When CdIn2N4Si [I-42m] (temperature: 300, grain: 20) is calculated with Boltzmann equation in PET-MAD, on a structure that the potential relaxed and DFT didn't, the average lattice thermal conductivity at room temperature from the Boltzmann transport equation with a machine-learned potential is 27.73 W/mK, the phonon thermal conductivity in the direction of highest conductivity at room temperature from Boltzmann transport calculations with an ML potential is 29.56 W/mK, the smallest principal value of the MLIP-based BTE lattice thermal conductivity tensor at room temperature is 24.07 W/mK, the ratio of κL along the most conductive direction to that along the least conductive at room temperature (Boltzmann transport, ML interatomic potential) is 1.23, the average isotopically pure lattice thermal conductivity at room temperature (BTE, machine-learning potential) is 28.71 W/mK and the mean relative phonon linewidth at room temperature (BTE, machine-learning potential) is 0.60 %.

When Na2PbNiO4 [C2/m] (temperature: 300) is calculated with Boltzmann equation in PET-OMat, on a structure that the potential relaxed and DFT didn't, the average lattice thermal conductivity at room temperature from the Boltzmann transport equation with a machine-learned potential is 2.91 W/mK, the phonon thermal conductivity in the direction of highest conductivity at room temperature from Boltzmann transport calculations with an ML potential is 3.11 W/mK, the smallest principal value of the MLIP-based BTE lattice thermal conductivity tensor at room temperature is 2.79 W/mK, the ratio of κL along the most conductive direction to that along the least conductive at room temperature (Boltzmann transport, ML interatomic potential) is 1.12, the average isotopically pure lattice thermal conductivity at room temperature (BTE, machine-learning potential) is 2.91 W/mK and the mean relative phonon linewidth at room temperature (BTE, machine-learning potential) is 2.85 %.

We ran Boltzmann equation in PET-OMat, on a structure that the potential relaxed and DFT didn't on MgNiO2 [P4/mmm] (temperature: 300) and found that its average lattice thermal conductivity at room temperature from the Boltzmann transport equation with a machine-learned potential is 23.41 W/mK, its phonon thermal conductivity in the direction of highest conductivity at room temperature from Boltzmann transport calculations with an ML potential is 23.90 W/mK, its smallest principal value of the MLIP-based BTE lattice thermal conductivity tensor at room temperature is 22.43 W/mK, its ratio of κL along the most conductive direction to that along the least conductive at room temperature (Boltzmann transport, ML interatomic potential) is 1.07, its average isotopically pure lattice thermal conductivity at room temperature (BTE, machine-learning potential) is 24.17 W/mK and its mean relative phonon linewidth at room temperature (BTE, machine-learning potential) is 1.50 %.

When KLuMg6S4Se4 [P-3m1] (temperature: 300) is calculated with Boltzmann equation in PET-MAD, on a structure that the potential relaxed and DFT didn't, the average lattice thermal conductivity at room temperature from the Boltzmann transport equation with a machine-learned potential is 7.43 W/mK, the phonon thermal conductivity in the direction of highest conductivity at room temperature from Boltzmann transport calculations with an ML potential is 10.24 W/mK, the smallest principal value of the MLIP-based BTE lattice thermal conductivity tensor at room temperature is 1.80 W/mK, the ratio of κL along the most conductive direction to that along the least conductive at room temperature (Boltzmann transport, ML interatomic potential) is 5.69, the average isotopically pure lattice thermal conductivity at room temperature (BTE, machine-learning potential) is 7.84 W/mK and the mean relative phonon linewidth at room temperature (BTE, machine-learning potential) is 0.90 %.

We ran Boltzmann equation in PET-MAD, on a structure that the potential relaxed and DFT didn't on AsLiO5Pt [P-1] (temperature: 300) and found that its average lattice thermal conductivity at room temperature from the Boltzmann transport equation with a machine-learned potential is 24.67 W/mK, its phonon thermal conductivity in the direction of highest conductivity at room temperature from Boltzmann transport calculations with an ML potential is 44.38 W/mK, its smallest principal value of the MLIP-based BTE lattice thermal conductivity tensor at room temperature is 3.55 W/mK, its ratio of κL along the most conductive direction to that along the least conductive at room temperature (Boltzmann transport, ML interatomic potential) is 12.50, its average isotopically pure lattice thermal conductivity at room temperature (BTE, machine-learning potential) is 24.81 W/mK and its mean relative phonon linewidth at room temperature (BTE, machine-learning potential) is 1.09 %.

When AgAl3Na2Te6 [C2/c] (temperature: 300) is calculated with Boltzmann equation in PET-MAD, on a structure that the potential relaxed and DFT didn't, the average lattice thermal conductivity at room temperature from the Boltzmann transport equation with a machine-learned potential is 0.34 W/mK, the phonon thermal conductivity in the direction of highest conductivity at room temperature from Boltzmann transport calculations with an ML potential is 0.41 W/mK, the smallest principal value of the MLIP-based BTE lattice thermal conductivity tensor at room temperature is 0.23 W/mK, the ratio of κL along the most conductive direction to that along the least conductive at room temperature (Boltzmann transport, ML interatomic potential) is 1.83, the average isotopically pure lattice thermal conductivity at room temperature (BTE, machine-learning potential) is 0.34 W/mK and the mean relative phonon linewidth at room temperature (BTE, machine-learning potential) is 7.50 %.

When Mg3ZnO4 [P-3m1] (temperature: 300) is calculated with Boltzmann equation in PET-MAD, on a structure that the potential relaxed and DFT didn't, the average lattice thermal conductivity at room temperature from the Boltzmann transport equation with a machine-learned potential is 11.01 W/mK, the average isotopically pure lattice thermal conductivity at room temperature (BTE, machine-learning potential) is 11.68 W/mK, the mean relative phonon linewidth at room temperature (BTE, machine-learning potential) is 1.84 %, the fraction of the scattering of heat-carrying phonons arising from four-phonon (4ph) processes at room temperature in a Boltzmann transport calculation with a machine learning interatomic potential (MLIP) is 8.9 % and the MFP below which phonons contribute 50% of κ_lat at room temperature (ML potential, BTE) is 8.9 nm.

We ran Boltzmann equation in PET-MAD, on a structure that the potential relaxed and DFT didn't on Sc2TiO5 [Cmcm] (temperature: 300) and found that its average lattice thermal conductivity at room temperature from the Boltzmann transport equation with a machine-learned potential is 6.94 W/mK, its phonon thermal conductivity in the direction of highest conductivity at room temperature from Boltzmann transport calculations with an ML potential is 8.68 W/mK, its smallest principal value of the MLIP-based BTE lattice thermal conductivity tensor at room temperature is 6.01 W/mK, its ratio of κL along the most conductive direction to that along the least conductive at room temperature (Boltzmann transport, ML interatomic potential) is 1.44, its average isotopically pure lattice thermal conductivity at room temperature (BTE, machine-learning potential) is 6.95 W/mK and its mean relative phonon linewidth at room temperature (BTE, machine-learning potential) is 3.09 %.